Cu₂HgSnSe₂S₂ in No. 42 by r2SCAN -> S_vib(50 K) 56.0 J/(mol K), S_vib(100 K) 128.8 J/(mol K), S_vib(200 K) 237.6 J/(mol K), S_vib(298 K) 311.2 J/(mol K), S_vib(600 K) 446.4 J/(mol K), S_vib(1000 K) 547.2 J/(mol K)